DFT results

Q: What does rMS-RPBEl give for HfPdFeGa (space group No. 216) (remark: not the ground state)?
A: The cell volume V is 240.1 Å³ and the number of atoms in the cell is 16.

Q: What does DFT-PBEsol give for HfSn₂O₆ (space group No. 139)?
A: The volume of the conventional unit cell (Z = 2) is 195.4 Å³ and the volume per atom is 10.85 Å³.

Q: What does DFT (LDA) give for Mn₃Co (space group No. 65)?
A: The unit cell volume is 81.46 Å³ and the number of formula units Z is 2.

Task: estimate the r²SCAN+U result for cobalt(II) orthosilicate (Co₂SiO₄) (space group No. 74).
Answer: volume of the conventional unit cell (56 atoms) 553.8 Å³ and volume per atom 9.890 Å³

Task: estimate the r²SCAN+U result for Rb₃CuMn₂Cl₉ (space group No. 12).
Answer: conventional cell volume 752.1 Å³, number of atoms in the cell 30 and volume per atom 25.07 Å³

Task: estimate the r²SCAN+SOC result for ordered Sn₀.₅Ge₂.₅Pb (space group No. 160).
Answer: unit cell volume (hexagonal axes, 24 atoms) 700.0 Å³

Q: What does DFT-r2SCAN give for Ni₂Bi₃ (space group No. 167)?
A: The cell volume (hexagonal axes, 30 atoms) is 664.8 Å³ and the volume per atom is 22.16 Å³.

Q: What does DFT-r2SCAN give for Cs3Cr3Sn2Bi6Sb (space group Pm)?
A: The volume of the unit cell (15 atoms) is 572.2 Å³.

Task: estimate the DFT (LDA) result for CaMoTe₂Cl (space group No. 119).
Answer: cell volume 271.7 Å³ and number of atoms in the cell 10

Task: estimate the DFT-r2SCAN result for B2 NiSi (space group Pm-3m).
Answer: volume of the unit cell 21.92 Å³ and number of formula units Z 1

Task: estimate the DFT-r2SCAN result for TiSn₂ (space group No. 70).
Answer: cell volume (48 atoms) 1075 Å³ and volume per atom 22.40 Å³

Task: estimate the DFT-r2SCAN result for Y₃Al₄Si₆ (space group No. 164).
Answer: volume of the unit cell (Z = 1) 257.0 Å³ and volume per atom 19.77 Å³

Task: estimate the PET-MAD-S 1.6 (machine-learned potential) result for ordered Rb₀.₂₅K₀.₅Na₀.₂₅Br (space group No. 10).
Answer: unit cell volume (8 atoms) 280.3 Å³

Task: estimate the DFT-r2SCAN result for Fe₂NiAlC (space group No. 123) (remark: doubtful).
Answer: cell volume V (Z = 1) 53.88 Å³

Q: What does DFT-r2SCAN give for Ta₈Ga₂AlGeC₄ (space group No. 44)?
A: The unit-cell volume (32 atoms) is 454.3 Å³.

Q: What does DFT (LDA) give for Zn₅HgS₆ (space group No. 156)?
A: The cell volume V is 232.4 Å³, the number of atoms in the cell is 12 and the volume per atom is 19.37 Å³.

Task: estimate the DFT-PBEsol result for LaPtAs (space group P-6m2).
Answer: cell volume 65.58 Å³ and number of formula units Z 1

Task: estimate the DFT-r2SCAN result for ScHf₅N₅ (space group No. 12).
Answer: unit cell volume (Z = 2) 276.1 Å³

Q: What does DFT-PBEsol give for gallium(III) arsenide (GaAs) (space group No. 123)?
A: The unit-cell volume is 38.34 Å³ and the number of formula units Z is 1.

Q: What does r²SCAN+rVV10 give for CdGaI₃ (space group No. 148)?
A: The conventional cell volume (hexagonal axes, Z = 6) is 1096 Å³.

Q: What does DFT-r2SCAN give for Ti₂NiP₂ (space group No. 194)?
A: The unit cell volume is 139.0 Å³ and the number of atoms in the cell is 10.

Q: What does r²SCAN+rVV10 give for Dy₆MgSc₂HfSe₁₁S₃ (space group No. 10)?
A: The volume of the unit cell is 557.0 Å³, the number of formula units Z is 1 and the volume per atom is 23.21 Å³.

Task: estimate the r²SCAN+rVV10 result for ZrMo₄ (space group No. 87).
Answer: cell volume (10 atoms) 165.4 Å³

Q: What does DFT (LDA) give for Hf₂RuRh (space group No. 225)?
A: The volume of the conventional unit cell (16 atoms) is 259.5 Å³.